DFT results

[r²SCAN] hexagonal Zr2CdC (P63/mmc): total magnetic moment = 0.00 μB/formula unit
[GGA-PBE] orthorhombic K2PdSe2 (Immm): total magnetic moment = 0.00 μB/formula unit
[r2SCAN+rVV10] GaAlTe3 (C2/m): total magnetic moment = 0.00 μB/formula unit
[r²SCAN] Co2NiCu (Pmm2) (remark: another spin order may be lower): total magnetic moment = 4.25 μB/formula unit
[r²SCAN] monoclinic MgAl2Ta2O9 (Cc): total magnetic moment = 0.00 μB/formula unit
[r²SCAN] orthorhombic MnNiAs (Pnma): total magnetic moment = 4.0 μB/formula unit
[r²SCAN] tetragonal BaSr2Tc2O7 (I4/mmm): total magnetic moment = 0.00 μB/formula unit
[GGA-PBEsol] tetragonal YCr2Ga2C (P4/mmm) (remark: another spin order may be lower): total magnetic moment = 0.52 μB/formula unit
[r2SCAN+rVV10] orthorhombic NaLiTe (Pnma): total magnetic moment = 0.00 μB/formula unit
[GGA-PBEsol] L10 NiPt (remark: doubtful): total magnetic moment = 0.95 μB/formula unit
[r²SCAN] tetragonal VMoRu (P4/nmm): total magnetic moment = 0.00 μB/formula unit
[WC] Co2Pt (P-3m1): total magnetic moment = 3.70 μB/formula unit
[r2SCAN+U+rVV10] Tl2LaMnBr8 (P-1): total magnetic moment = 4.00 μB/formula unit
[r2SCAN+rVV10] Na2SnSe3 (Imm2): total magnetic moment = 0.00 μB/formula unit
[WC] trigonal Cr5NiTe6 (P-3m1) (remark: another spin order may be lower): total magnetic moment = 17.66 μB/formula unit
[PBEsol+U] cubic Ba2UMnO6 (Fm-3m): total magnetic moment = 5.0 μB/formula unit
[r²SCAN] trigonal yttrium oxide sulfide: total magnetic moment = 0.00 μB/formula unit
[r2SCAN+U] orthorhombic cesium dititanate (Fdd2): total magnetic moment = 0.00 μB/formula unit
[rev-vdW-DF2] anti-CdI2-type dititanium oxide: total magnetic moment = 0.00 μB/formula unit
[r²SCAN] LiMnCo2 (Fm-3m): total magnetic moment = 0.00 μB/formula unit
[rVV10] orthorhombic chromium ditelluride (Cmcm): total magnetic moment = 0.00 μB/formula unit
[r²SCAN] Mn3Fe6Ga3Ge2 (P-6m2): total magnetic moment = 24.27 μB/formula unit
[HSE] Mg2MoO4 (C2/c) (remark: another spin order may be lower): total magnetic moment = 2.00 μB/formula unit
[r2SCAN+U] monoclinic LiMnBr4 (P21/c): total magnetic moment = 4.00 μB/formula unit